DFT-HSE06 gives Ca2RhPt3 (space group R-3m, #166) (+2.25% [1-100]/[0001] shear strain) a lowest optical phonon at the zone centre (negative if imaginary) of 76.12 cm⁻¹.
HISS predicts that L10 NiPd (remark: doubtful: it relaxed to a cell whose proportions differ from the given one's by over 8%) has a lowest optical phonon at the zone centre (negative if imaginary) of 174.4 cm⁻¹.
HSE06+D3 predicts that InCl2I (space group C2/m, #12) has a lowest optical phonon at the zone centre (negative if imaginary) of 15.99 cm⁻¹.
HISS predicts that CdIr2Sn2 (space group P-3m1, #164) (+2% isotropic strain within the (0001) plane) has a lowest optical phonon at the zone centre (negative if imaginary) of 72.58 cm⁻¹.